tetragonal IrRuO4 (I41md) | r2SCAN | mean phonon frequency (Ru): 267 cm-1 | mean phonon frequency (Ir): 208 cm-1 | mean phonon frequency (O): 533 cm-1
Tm8CoIn3 (P63mc) | r2SCAN | volume: 25.6 Å³/atom
Y10B2Br15 (P-1) | r2SCAN+rVV10 | resistivity times mean free path along worst axis: 193 ×10⁻¹⁶ Ω m²
tetragonal Pd4Li3As (I4/mmm) | r2SCAN | theoretical band gap: 0.00 eV
monoclinic Ga3LaCaOS6(1 0 -2) slab (P21) | r2SCAN+rVV10 | surface energy: 0.81 J/m2
half-Heusler BiPdEr | r2SCAN+D3 | bulk modulus: 95 GPa
orthorhombic GaMg14Si (Amm2) | r2SCAN | resistivity times mean free path along worst axis: 17.8 ×10⁻¹⁶ Ω m²
monoclinic TiCs2Se4(0 1 0) slab (C2/m) | r2SCAN+rVV10 | surface energy: 0.21 J/m2
ScInMoO6 (Pbcn) | r2SCANh | theoretical least direct gap: 3.14 eV | density: 5.56 g/cm³ | energy above competing phases: 52 meV/atom
interface between crystalline Mo3ZrC4 and a-HfSiO4, with 4.5 O/nm² at the interface | r2SCAN (remark: a learned potential made the glass; this method failed its lab check) | effective work function: 4.395 eV
CaMg2N2(0001)/YSF(0001) | r2SCAN+rVV10 | work of separation: 0.97 J/m² | shortest distance across: 1.94 Å | interface dipole: -2.12 eV
tetragonal Zn4LaBa3 (P4/mmm) | r2SCAN | field gradient Vzz (La): 9.89 ×10²¹ V/m² | field gradient's asymmetry (La): 0.00 | quadrupole coupling size (La): 49.3 MHz | highest NQR line (La): 10.6 MHz
FeAgSb6 (C2/m) | r2SCAN+rVV10 | states at the Fermi level: 0.32 per eV per atom
triclinic Pr3Rb3P4S16 (P-1) | r2SCAN+rVV10 | elastic constant (C44): 11.7 GPa | elastic constant (C55): 14.1 GPa | elastic constant (C66): 9.3 GPa | elastic constant (C14): 3.7 GPa | elastic constant (C15): -0.2 GPa | elastic constant (C16): 0.0 GPa
rhombohedral YLi2NaCl6 (R3) | HSE06 | theoretical band gap: 6.62 eV
triclinic V2Zn2O7(0 1 -1) slab (P-1), O-terminated, with 2 O beneath | r2SCAN | surface energy: 0.50 J/m2